Simulation summary

SnWO4 in Pnna | r2SCAN | electronic permittivity by r2SCAN 6.29